DFT results

r²SCAN+rVV10 run on C26H18Cl2N2Pd (P-1) finished: unsigned quadrupole coupling constant (QCC) of Cl = 38.0 MHz, highest nuclear quadrupole resonance frequency of chlorine = 19.0 MHz
PBEsol+DMFT run on Ba2Mn2Rh2As3P (C2), at a pressure of 1.5 GPa finished: theoretical E_gap = 0.00 eV
HSE06+D3(BJ) run on Pt3SeS3Te2 (P3m1), ε_biax = -2.4% in the (0001) plane (remark: doubtful: it relaxed to a cell whose proportions differ from the given one's by over 8%) finished: atomic volume = 18.7 A^3/atom
r²SCAN+rVV10 run on PdPt2Br6 (C2/c) finished: E_f = -0.27 eV/atom
DFT-r2SCAN run on LaHfCu10 (Pmmm) finished: Cu–Cu nearest-neighbor distance = 2.40 Å, Hf–Cu nearest-neighbor distance = 2.73 Å, La–Cu nearest-neighbor distance = 2.94 Å
DFT-r2SCAN run on HfTi2Mn9 (C2/m) finished: largest on-site spin moment (sphere-integrated) = 3.17 μ_B
DFT-r2SCAN run on La2MoN4(011) (P21/c), N termination above N and LaN finished: N surface-atom displacement along the outward normal, referenced to the slab center = -0.18 Å
DFT-r2SCAN run on MnFe2PtN (P4/mmm) finished: manganese 3d occupation number per atom = 5.5, occupied Mn 3d band center relative to the Fermi level = -2.95 eV, iron 3d occupation number per atom = 6.5, occupied Fe 3d band center relative to the Fermi level = -3.33 eV, platinum 5d occupation number per atom = 9.1, occupied Pt 5d band center relative to the Fermi level = -3.46 eV